{"compound": "monoclinic ZrO2", "system": "Mg_Zr-N_O complex", "method": "PBE0", "remark": "Mg_Zr–N_O(+5) has rearranged away from the named sites; Mg_Zr–N_O(+5) may not be converged", "binding energy ((Mg_Zr–N_O)^••••• formed from Mg_Zr^× + N_O^•••••, energy cost of separating the pair) [eV]": 3.12}
{"compound": "SrIrAl6", "space_group": "P4/mmm", "method": "DFT-r2SCAN", "unscreened free-electron (Drude) plasma energy [eV]": 5.10, "lowest of the three principal unscreened plasma energies [eV]": 3.97, "position of the lowest plasmon resonance [eV]": 14.89, "localised surface plasmon Q factor (−ε_1/ε_2) for 633 nm light": 0.25, "solar absorptance α_s (opaque) [%]": 38, "T_lum (film thickness 10 nm) [%]": 33}
{"compound": "ordered RhBiSe0.75S0.25", "space_group": "No. 146", "method": "DFT-HSE06", "E_f [eV/atom]": -0.6}
{"compound": "CsNaCeBr6", "space_group": "P-31c", "method": "r2SCAN+rVV10", "energy above hull (E_hull) [meV atom⁻¹]": 52, "E_coh [eV/atom]": 3.51, "density [g cm⁻³]": 3.50}
{"compound": "EuZrS3", "space_group": "Pnma", "method": "DFT-r2SCAN", "average Bader volume of Eu [Å^3]": 19.3, "average Bader volume of Zr [Å^3]": 12.5, "average Bader volume of S [Å^3]": 26.4}
{"compound": "cubic BaF2 (110)/monoclinic BaBiO3 (111) interface", "method": "r2SCAN+rVV10 with HSE06 band edges", "barrier height for holes going from BaF2 to BaBiO3 [eV]": -4.91, "barrier height for electrons going from BaBiO3 to BaF2 [eV]": 3.33}
{"compound": "ZrPdAs", "space_group": "Pmmn", "method": "DFT-r2SCAN", "shear modulus G [GPa]": 61.0, "modulus of elasticity in tension [GPa]": 162, "Poisson's ratio (μ)": 0.33, "density [g cm⁻³]": 8.75, "K [GPa]": 156, "A^U": 0.22}
{"compound": "Ag3Ru4Te8SBr", "space_group": "No. 4", "system": "gap: own, wavelength: 365, period: 100, width: 30, height: 150", "method": "Meep, on r2SCAN+rVV10", "WGP extinction ratio at 365 nm [dB]": 43.5, "transmission of the wire grid at 365 nm [%]": 62}